r2SCAN meta-GGA run on rhombohedral O6SnSr4 (R-3c) finished: first moment of the normalized strontium partial phonon density of states = 141 cm⁻¹, first moment of the normalized tin partial phonon density of states = 213 cm⁻¹, first moment of the normalized oxygen partial phonon density of states = 359 cm⁻¹
r2SCAN meta-GGA run on IrP2 (P21/c) finished: first moment of the normalized iridium partial phonon density of states = 171 cm⁻¹, first moment of the normalized phosphorus partial phonon density of states = 376 cm⁻¹
r2SCAN meta-GGA run on monoclinic Ba2Hf3O8 (C2/m) finished: first moment of the normalized barium partial phonon density of states = 108 cm⁻¹, first moment of the normalized hafnium partial phonon density of states = 157 cm⁻¹, first moment of the normalized oxygen partial phonon density of states = 419 cm⁻¹
r2SCAN+U run on AuV2O6 (P-1) finished: first moment of the normalized gold partial phonon density of states = 116 cm⁻¹, first moment of the normalized vanadium partial phonon density of states = 378 cm⁻¹, first moment of the normalized oxygen partial phonon density of states = 429 cm⁻¹
r2SCAN meta-GGA run on orthorhombic AsCoS (Pmn21) finished: first moment of the normalized cobalt partial phonon density of states = 264 cm⁻¹, first moment of the normalized arsenic partial phonon density of states = 214 cm⁻¹, first moment of the normalized sulfur partial phonon density of states = 322 cm⁻¹
r2SCAN meta-GGA run on trigonal Cu3O4P (P-3m1) finished: first moment of the normalized copper partial phonon density of states = 125 cm⁻¹, first moment of the normalized phosphorus partial phonon density of states = 617 cm⁻¹, first moment of the normalized oxygen partial phonon density of states = 481 cm⁻¹
r2SCAN+U run on rhombohedral LaNiO3 finished: first moment of the normalized lanthanum partial phonon density of states = 126 cm⁻¹, first moment of the normalized nickel partial phonon density of states = 296 cm⁻¹, first moment of the normalized oxygen partial phonon density of states = 352 cm⁻¹
r2SCAN meta-GGA run on trigonal GaIrLaO6 (P-31c) finished: first moment of the normalized lanthanum partial phonon density of states = 109 cm⁻¹, first moment of the normalized gallium partial phonon density of states = 221 cm⁻¹, first moment of the normalized iridium partial phonon density of states = 200 cm⁻¹, first moment of the normalized oxygen partial phonon density of states = 435 cm⁻¹
r2SCAN meta-GGA run on orthorhombic BiGa2O8Ru (Cmmm) finished: first moment of the normalized bismuth partial phonon density of states = 151 cm⁻¹, first moment of the normalized gallium partial phonon density of states = 212 cm⁻¹, first moment of the normalized ruthenium partial phonon density of states = 284 cm⁻¹, first moment of the normalized oxygen partial phonon density of states = 453 cm⁻¹
r2SCAN meta-GGA run on tetragonal BaMn2Sn2 (I4/mmm) finished: phonon band centre = 120 cm⁻¹, first-moment Debye temperature = 229 K, largest gap in the vibrational density of states (VDOS) = 14 cm⁻¹, phonon zero-point energy EZP = 22.2 meV per atom, constant-volume specific heat capacity at 298 K = 0.249 kJ/(kg K)
r2SCAN meta-GGA run on tetragonal Ba2O4Ta (I4/mmm) finished: first moment of the normalized barium partial phonon density of states = 102 cm⁻¹, first moment of the normalized tantalum partial phonon density of states = 171 cm⁻¹, first moment of the normalized oxygen partial phonon density of states = 364 cm⁻¹
r2SCAN+rVV10 run on orthorhombic K3S4V (Pnma) finished: first moment of the normalized potassium partial phonon density of states = 111 cm⁻¹, first moment of the normalized vanadium partial phonon density of states = 318 cm⁻¹, first moment of the normalized sulfur partial phonon density of states = 210 cm⁻¹